According to r2SCAN, La10Si8O3 (space group P6/mmm) has a stiffness coefficient c11 of 134 GPa, a stiffness coefficient c12 of 49.2 GPa, a stiffness coefficient c13 of 52.4 GPa, a stiffness coefficient c33 of 194 GPa and a stiffness coefficient c44 of 55.3 GPa. According to r2SCAN, Sc6In2BO (space group Fm-3m) has a calculated energy gap of 0.00 eV. According to r²SCAN+rVV10, the Pt3Te4 (0001)/monoclinic HfO2 (10-1) interface has a shortest nearest-neighbor distance across the interface of 2.74 Å and an interface dipole potential step ΔV of -0.41 eV. At the r²SCAN with HSE06 band edges level, the Mg_Al defect in CaAlO(BO3) (space group Ccc2) (in the growth that favours it most) (remark: further charges may be stable) shows a formation energy in the 0 charge state with the Fermi level at the valence band maximum of 2.17 eV and a formation energy in the -1 charge state with the Fermi level at the valence band maximum of 4.55 eV. According to PBEsol, Hg3S2Se (space group P6_3mc) (remark: doubtful) has an in-plane (⊥ c) lattice thermal conductivity at 300 K of 0.861 W/m·K. According to r2SCAN, the (310) facet of cubic PbTiO3 has a specific surface energy of 0.91 J/m^2. According to SOGGA, SnVAsO6 (space group P312) (remark: not the ground state) has a V/N of 10.6 Å³/atom. At the r2SCAN level, Ca8PtN4 (space group F-43m) shows a mean on-site force constant Φ_ii of Ca of 105 N/m, a mean on-site force constant Φ_ii of Pt of 79 N/m and a mean on-site force constant Φ_ii of N of 104 N/m. At the BEEF-vdW level, 2H-WS2 (space group P63/mmc) (+3.38% shear strain between [11-20] and [0001]) shows an E_strain of 0.375 meV/atom and a shear stress τ of 0.168 GPa. According to r²SCAN+rVV10, the Ti2InN (0001)/Au2O3 (010) interface (remark: this method failed a lab check: work of separation) has a separation work of 9.88 J/m^2. At the G0W0 with spin-orbit coupling level, In2Te3 (space group Cc) shows a calculated energy gap of 1.34 eV. Measurements on In2Te3 (F-43m) find a band gap of 1.0 eV (298 K). At the r2SCAN level, Sr6ZnTc2O12 (space group C2/m) shows an n-type DOS effective mass of 3.6 m0, a N_c at 300 K of 1.7e+20 cm^-3, an energy of the next same-spin conduction band above the lowest conduction band of 0.04 eV, a hole mass of 7.0 m0, a hole density-of-states effective mass of 7.7 m0 and a hole effective density of states (Nv) at 300 K of 5.4e+20 cm^-3. According to r²SCAN+rVV10, a neutral Mg vacancy in Mg5Te4S (space group I-4m2) (site 4e at 0 0 0.39, Mg-rich) has a formation energy E_f of 4.22 eV. According to CHGNet 0.3.0 (machine-learned potential), the (11-20) facet of NaCu4S4 (space group P-3m1) (5.6 Å film) has a specific surface energy of 0.22 J/m^2. At the r2SCAN level, Sr3Ni4Zn2 (space group C2/m) shows a stiffness coefficient c46 of 8.7 GPa. At the r²SCAN with HSE06 band edges level, the P_Si defect in MgAl2SiN4 (space group I-42m) (in the growth that favours it most) shows a formation energy in the +1 charge state with the Fermi level at the valence band maximum of -3.03 eV and a formation energy in the 0 charge state with the Fermi level at the valence band maximum of 1.37 eV.